Simulation summary

According to r2SCAN with HSE06 band edges, interstitial O in Sc2Mo3O12 (Pbcn) has a transition level above valence band (+2/+1) of 0.52 eV, a transition level below conduction band (+2/+1) of 4.63 eV, a transition level above valence band (+1/0) of 1.26 eV, a transition level below conduction band (+1/0) of 3.89 eV, a transition level above valence band (0/-2) of 3.21 eV and a transition level below conduction band (0/-2) of 1.93 eV.

According to r2SCAN+rVV10 with HSE06 band edges, a substitutional Sn impurity at the In site in chalcopyrite InCuTe2 has a transition level above valence band (+1/0) of 0.64 eV, a transition level below conduction band (+1/0) of 0.38 eV, a transition level above valence band (0/-1) of 0.98 eV and a transition level below conduction band (0/-1) of 0.04 eV.

According to HSE06, C vacancy in C22H8F8 (P-1) (site 2i at 0.37 0.57 0.68) has a transition level above valence band (0/-1) of 3.17 eV and a transition level below conduction band (0/-1) of 0.26 eV.

At the HSE06 level, Nb on Te's site in PtTeSe4 (C2/m) (remark: further charges may be stable) shows a transition level above valence band (+1/-1) of 0.35 eV and a transition level below conduction band (+1/-1) of 0.07 eV.

According to HSE06, a substitutional F impurity at the Se site in tetragonal Ag5PO4Se (P4/nmm) has a transition level above valence band (+1/0) of 0.42 eV, a transition level below conduction band (+1/0) of 0.94 eV, a transition level above valence band (0/-1) of 0.66 eV and a transition level below conduction band (0/-1) of 0.69 eV.

According to r2SCAN+rVV10 with HSE06 band edges, a substitutional Fe impurity at the W site in 2H-WSe2 has a transition level above valence band (+1/0) of 0.32 eV, a transition level below conduction band (+1/0) of 1.18 eV, a transition level above valence band (0/-1) of 0.81 eV, a transition level below conduction band (0/-1) of 0.69 eV, a transition level above valence band (-1/-2) of 1.19 eV and a transition level below conduction band (-1/-2) of 0.31 eV.

According to HSE06, a substitutional Y impurity at the Hf site neighboring an O vacancy in monoclinic HfO2 (P2_1/c) (remark: at or just beyond a band edge in HSE06) has a transition level above valence band (-2/-3) of 5.80 eV and a transition level below conduction band (-2/-3) of -0.11 eV.

At the r2SCAN with HSE06 band edges level, a substitutional F impurity at the O site in trigonal InScAg2O4 (P-3m1) (site 2d at 1/3 2/3 0.08) shows a transition level above valence band (+1/0) of 2.13 eV and a transition level below conduction band (+1/0) of 0.05 eV.

According to HSE06, a H interstitial in rhombohedral Bi2Se3 has a transition level above valence band (+1/0) of 0.79 eV and a transition level below conduction band (+1/0) of 0.00 eV.

At the HSE06 level, a substitutional C impurity at the O site in monoclinic Li4SeO5 (C2/c) (site 8f at 0.09 0.18 0.93) shows a transition level above valence band (+2/+1) of 1.05 eV, a transition level below conduction band (+2/+1) of 3.75 eV, a transition level above valence band (+1/0) of 2.71 eV and a transition level below conduction band (+1/0) of 2.10 eV.

At the HSE06 level, a substitutional Nb impurity at the W site in monoclinic Ag6W3O20Te4 (C2/c) (site 8f at 0.16 0.31 0.34) (remark: further charges may be stable) shows a transition level above valence band (0/-1) of 0.62 eV and a transition level below conduction band (0/-1) of 3.27 eV.

According to r2SCAN with HSE06 band edges, Te on the vanadium site in monoclinic V2Te2O9 (P2_1/c) (site 4e at -0.0 0.25 0.04) has a transition level above valence band (0/-1) of 2.51 eV and a transition level below conduction band (0/-1) of 0.73 eV.

According to r2SCAN with HSE06 band edges, a substitutional W impurity at the vanadium site in orthorhombic VBa2N3 (Cmce) (remark: further charges may be stable) has a transition level above valence band (+1/0) of 2.32 eV.

According to HSE06, a substitutional Li impurity at the Hg site in tetragonal CdHgTe2 (P-4m2) has a transition level above valence band (0/-1) of 0.02 eV and a transition level below conduction band (0/-1) of 0.70 eV.

At the HSE06 level, Ti on Mo's site in 2H-MoS2 (P63/mmc) shows a transition level above valence band (0/-1) of 0.17 eV, a transition level below conduction band (0/-1) of 1.26 eV, a transition level above valence band (-1/-2) of 0.61 eV and a transition level below conduction band (-1/-2) of 0.82 eV.

According to HSE06, Cu on the Ag site in triclinic CuAg2AsO4 (P1) (site 1a at 0 0 0) has a transition level above valence band (+1/0) of 0.63 eV and a transition level below conduction band (+1/0) of 0.46 eV.

According to HSE06, a substitutional Y impurity at the Sc site in a-ScO (atomic ratio Sc:O = 40:60) (mean over sites) (remark: this method failed its lab check; a learned potential made the glass; the carrier often lies away from the defect) has a transition level above valence band (+1/0) of 0.90 eV, a transition level below conduction band (+1/0) of 4.59 eV, a transition level above valence band (0/-1) of 4.94 eV and a transition level below conduction band (0/-1) of 0.55 eV.

According to r2SCAN+rVV10 with HSE06 band edges, N on Te's site in ScSiTe3 (P-31m) has a transition level above valence band (0/-1) of 0.05 eV and a transition level below conduction band (0/-1) of 1.19 eV.

According to r2SCAN with HSE06 band edges, a substitutional Y impurity at the Ba site in triclinic La3Ba4F17 (P1) (site 1a at 0.43 0.84 0.7) has a transition level above valence band (+1/0) of 7.10 eV, a transition level below conduction band (+1/0) of 1.18 eV, a transition level above valence band (0/-1) of 7.27 eV and a transition level below conduction band (0/-1) of 1.01 eV.

According to r2SCAN with HSE06 band edges, Ta on Al's site in wurtzite AlN (P63mc) has a transition level above valence band (+2/+1) of 3.46 eV, a transition level below conduction band (+2/+1) of 2.14 eV, a transition level above valence band (+1/0) of 4.14 eV, a transition level below conduction band (+1/0) of 1.46 eV, a transition level above valence band (0/-1) of 5.48 eV and a transition level below conduction band (0/-1) of 0.12 eV.

According to r2SCAN with HSE06 band edges, a substitutional Nd impurity at the Pd site in vysotskite (PdS) (P4_2/m) (site 4j at 0.47 0.26 0) (remark: further charges may be stable; 4f levels left out) has a transition level above valence band (+1/0) of 0.83 eV and a transition level below conduction band (+1/0) of 0.02 eV.

At the DD-RSH-CAM level, a substitutional As impurity at the Se site in tetragonal BaSe3 (P-42_1m) (site 2c at 0 0.5 0.17) shows a transition level above valence band (+1/0) of 0.65 eV, a transition level below conduction band (+1/0) of 1.50 eV, a transition level above valence band (0/-1) of 1.14 eV and a transition level below conduction band (0/-1) of 1.01 eV.

At the HSE06 level, a substitutional Cl impurity at the O site neighboring a substitutional Zr impurity at the Al site in alpha-Al2O3 shows a transition level above valence band (+2/+1) of 5.44 eV, a transition level below conduction band (+2/+1) of 2.67 eV, a transition level above valence band (+1/0) of 6.62 eV and a transition level below conduction band (+1/0) of 1.48 eV.

According to HSE06, a substitutional Cl impurity at the O site in orthorhombic Ti4BaO9 (Pmmn) (site 4e at 0.25 0.6 0.94) (remark: further charges may be stable) has a transition level above valence band (+1/0) of 3.80 eV and a transition level below conduction band (+1/0) of 0.66 eV.

At the r2SCAN with HSE06 band edges level, a F vacancy in tetragonal MgAgYF6 (P4_2nm) (site 4c at 0.17 0.17 0.51) (remark: further charges may be stable) shows a transition level above valence band (+1/-1) of 2.86 eV and a transition level below conduction band (+1/-1) of 2.07 eV.

At the r2SCAN+rVV10 with HSE06 band edges level, a substitutional Sn impurity at the As site in monoclinic Ge2SiAs3 (C2/m) (site 4i at 0.34 0 0.95) shows a transition level above valence band (0/-1) of 0.04 eV and a transition level below conduction band (0/-1) of 1.06 eV.

At the r2SCAN with HSE06 band edges level, a substitutional N impurity at the O site in rhombohedral PbLi8O6 (R-3) (remark: further charges may be stable) shows a transition level above valence band (+3/+1) of 0.82 eV, a transition level below conduction band (+3/+1) of 3.27 eV, a transition level above valence band (+1/0) of 1.32 eV, a transition level below conduction band (+1/0) of 2.77 eV, a transition level above valence band (0/-1) of 2.50 eV and a transition level below conduction band (0/-1) of 1.58 eV.

At the HSE06 level, a Li interstitial in zincblende BeS (F-43m) shows a transition level above valence band (+1/0) of 3.99 eV and a transition level below conduction band (+1/0) of 0.10 eV.

At the r2SCAN+rVV10 with HSE06 band edges level, a substitutional Sn impurity at the In site in tetragonal In2AsP (P-4m2) shows a transition level above valence band (+1/0) of 0.88 eV and a transition level below conduction band (+1/0) of 0.01 eV.

At the HSE06 level, Mg on Al's site in HoAl3(BO3)4 (R32) (remark: further charges may be stable; 4f levels left out) shows a transition level above valence band (0/-1) of 0.84 eV and a transition level below conduction band (0/-1) of 6.69 eV.

According to HSE06, a substitutional Ni impurity at the In site in orthorhombic InAgS2 has a transition level above valence band (0/-1) of 0.37 eV and a transition level below conduction band (0/-1) of 1.23 eV.

At the r2SCAN with HSE06 band edges level, a S interstitial in cubic Na2S (remark: further charges may be stable) shows a transition level above valence band (+2/+1) of 0.12 eV, a transition level below conduction band (+2/+1) of 3.41 eV, a transition level above valence band (+1/0) of 0.48 eV, a transition level below conduction band (+1/0) of 3.05 eV, a transition level above valence band (0/-2) of 2.77 eV and a transition level below conduction band (0/-2) of 0.76 eV.